{"compound": "orthorhombic B2CaLi4O6", "space_group": "Pnnm, #58", "system": "O vacancy, at (x, y, z) = (0.07, 0.65, 0), Wyckoff 4g", "method": "r2SCAN with HSE06 band edges", "remark": "further charges may be stable", "number of unpaired spins in charge state +2": 0.00, "number of unpaired spins in charge state +1": 1, "number of unpaired spins in charge state 0": 0.00}
{"compound": "tetragonal ClLaNb2O7Rb2", "space_group": "P4/mmm, #123", "method": "r2SCAN", "Vzz at the Cl nucleus [×10²¹ V/m²]": -0.33, "Cl quadrupolar asymmetry parameter ηQ": 0.00, "magnitude of CQ(Cl) [MHz]": 0.645, "highest ν_NQR(Cl) [MHz]": 0.322}
{"compound": "Sr3PdAl3Si2", "space_group": "P-62m", "method": "r2SCAN", "real part of the relative permittivity at 633 nm": 4.0, "Im(ε) at 633 nm": 26}
{"compound": "InAl8", "space_group": "I4/mmm", "system": "neutral Al vacancy (next to 11 Al and 1 In), 27-atom cell", "method": "r2SCAN", "remark": "doubtful", "density of states N(E) averaged over approximately EF ± 0.4 eV [states/eV per atom]": 0.356}
{"compound": "CsLi2As", "space_group": "R-3m", "method": "HSE06", "calculated bandgap energy [eV]": 1.20}
{"compound": "monoclinic tristrontium tungstate", "space_group": "P21/c, #14", "method": "r2SCAN", "ρ_calc [g/cm3]": 6.11, "energy relative to competing phases [meV/atom]": 6, "cohesive energy per atom [eV atom⁻¹]": 6.03}
{"compound": "tetragonal MgRhRuZr", "space_group": "P4mm, #99", "method": "PET-OMat-S (machine-learned potential)", "softest optical mode frequency at q = 0 (negative if unstable) [cm-1]": 127.3}
{"compound": "rhombohedral In7Se10", "space_group": "R32, #155", "system": "(11-20) surface, top layer 2 Se, then 2 In, from the bulk band edges", "method": "r2SCAN+rVV10", "CBM depth below vacuum [eV]": 4.83}
{"compound": "rhombohedral Cd3PbS3Se", "space_group": "R3m, #160", "system": "at 4 gigapascals", "method": "HSE06", "calculated smallest direct gap [eV]": 1.994}
{"compound": "SrCa2Cd", "space_group": "P4mm", "method": "PBEsol", "remark": "without LO-TO splitting", "highest optical phonon frequency at Γ [cm-1]": 157}
{"compound": "tetragonal Li2Rb2SeTe", "space_group": "P4mm, #99", "method": "r2SCAN+rVV10", "energy above the convex hull [meV/atom]": 15, "cohesive energy per atom [eV atom⁻¹]": 2.99, "ρ_calc [g/cm3]": 3.75, "energy of formation including the spin-orbit interaction [eV atom⁻¹]": -1.305}
{"compound": "orthorhombic AlBCaO4", "space_group": "Ccc2, #37", "system": "Al on the B site", "method": "HSE06", "(1+/2+) CTL above the VBM [eV]": 0.57, "(1+/2+) CTL below the CBM [eV]": 6.02, "(0/1+) CTL above the VBM [eV]": 0.62, "(0/1+) CTL below the CBM [eV]": 5.96, "(1−/0) CTL above the VBM [eV]": 6.37, "(1−/0) CTL below the CBM [eV]": 0.21}
{"compound": "monoclinic B2CoFe", "space_group": "P21/m, #11", "system": "(012) surface", "method": "r2SCAN", "electron work function [eV]": 5.15}
{"compound": "CdHPO3", "space_group": "R-3", "system": "at 300 K", "method": "r2SCAN", "intragranular κ_lat along the a axis (grain size 100 nm) [W m⁻¹ K⁻¹]": 1.4, "intragrain lattice thermal conductivity along b for a grain size of 100 nm [W m⁻¹ K⁻¹]": 1.4, "intragranular κ_lat along the c axis (grain size 100 nm) [W m⁻¹ K⁻¹]": 1.6}
{"compound": "YRuZn2", "space_group": "I4/mmm", "system": "neutral Zn vacancy, 32-atom cell", "method": "r2SCAN+rVV10", "density of states N(E) averaged over approximately EF ± 0.4 eV [states/eV per atom]": 0.366}
{"compound": "Pm-3n Nb3Ge(110) on Fm-3m VN(100)", "method": "r2SCAN+rVV10", "ideal work of separation (W_sep) [J/m^2]": 3.31, "d_min (film–substrate) [Å]": 2.00, "work function of Nb3Ge minus that of VN [eV]": -0.0123}